First-principles data

Task: estimate the HSE06 result for NH$_4$I$_3$ (Pnma, no. 62).
Answer: computed smallest direct gap 2.65 eV, computed electronic band gap E$_g$ with SOC included 2.37 eV and computed smallest direct gap including spin–orbit coupling (SOC) 2.39 eV

Q: What does r2SCAN+rVV10 give for CePu2I6 (C2/m, No. 12)?
A: The exfoliation energy per unit area is 12.8 meV/Å^2, the E$_{exfoliation}$ is 68 meV atom⁻¹, the interlayer binding energy for an energetically more favourable stacking is 13.3 meV/Å^2 and the single-layer electronic density of states at the Fermi energy is 0.76 per eV per atom.

Task: estimate the PET-OMat-S (machine-learned potential) result for Ta4Cu5 (I4/mmm).
Answer: lowest q = 0 optical phonon frequency ν$_{opt}$ (minus sign if imaginary) 76.27 cm-1

Task: estimate the HISS result for AlAgSc$_2$ (Cmcm, no. 63) (with the lattice vectors of Sc$_2$AgZn).
Answer: computed band-gap energy 0.00 eV